First-principles data

Crystal	Symmetry	Method	Result
Al17 As1 O28	R3	r2SCAN	cell volume V (hexagonal axes, 138 atoms) 1297 Å³
Bi2 K2 Pb1	Ibam	HISS	volume of the unit cell (Z = 4) 884.9 Å³; volume per atom 44.24 Å³
rock-salt SrTe	Fm-3m	PBE	unit cell volume (Z = 4) 305.7 Å³
B1 N2 Ti4	Cmcm	r2SCAN	cell volume V (28 atoms) 307.4 Å³; volume per atom 10.98 Å³
La1 Ni2 Sc1 Sn2	P3̄m1	HSE06	volume of the conventional unit cell 125.3 Å³; number of formula units Z 1; volume per atom 20.88 Å³
Ge1 Hf2 N8 Si3	Cm	PET-OMat-S (machine-learned potential)	cell volume V 301.5 Å³; number of formula units Z 2
Be2 Mg2 N4 Ti1	R3̄m	r2SCAN	unit cell volume (hexagonal axes, 27 atoms) 231.4 Å³
Bi1 Hf1 La1 O6	P312	SCAN	unit cell volume (Z = 1) 135.3 Å³; volume per atom 15.03 Å³
Cd1 O3 Sr2	I4/mmm	HSE06	unit-cell volume 190.7 Å³; number of formula units Z 2
SrBa4O5	C2/m	MACE-MPA-0 (machine-learned potential)	unit cell volume 420.1 Å³; number of atoms in the cell 20
Cd4 S1 Se3	Pmmm	PBE	conventional cell volume 184.1 Å³; number of formula units Z 1
rammelsbergite (NiAs2)	Pnnm	SevenNet-l3i5 (machine-learned potential)	cell volume V 99.91 Å³; number of formula units Z 2; volume per atom 16.65 Å³
Al1 Br6 K2 Tl1	Fm3̄m	PET-OMat-S (machine-learned potential)	cell volume 1462 Å³; number of formula units Z 4; volume per atom 36.55 Å³
Ba7W5O21	P-3m1	r²SCAN+rVV10	unit-cell volume 458.0 Å³; number of formula units Z 1
SnVO2	P-1	r²SCAN+U+rVV10	volume of the conventional unit cell (Z = 16) 987.5 Å³
Ca4Pt4Si3Ge	R3	LDA	volume of the conventional unit cell (hexagonal axes) 742.3 Å³; number of formula units Z 3
Au3 La3 Y2	Immm	PBEsol	unit cell volume 431.5 Å³; number of formula units Z 2
Ag5AtF4	C2/m	r2SCAN	volume of the conventional unit cell (Z = 2) 340.2 Å³
Ba2 Li1	I4/mcm	HSE06	unit-cell volume 643.9 Å³; number of formula units Z 4
As2 Ce2 O2 Pd1 Ti1	P4̄m2	r2SCAN	volume of the conventional unit cell 146.7 Å³; number of formula units Z 1; volume per atom 18.34 Å³
Ag1 Cs3 O2	Ibam	MS0	volume of the conventional unit cell (24 atoms) 731.5 Å³
wurtzite GaN	P63mc	PBEsol	conventional cell volume 45.49 Å³; number of formula units Z 2; volume per atom 11.37 Å³
Al2 Ta3 W3	Pmm2	EAM (force field)	conventional cell volume (Z = 1) 140.6 Å³
B1 Cu2 Se4 Tl1	I4̄	SevenNet-0 (machine-learned potential)	conventional cell volume (16 atoms) 347.3 Å³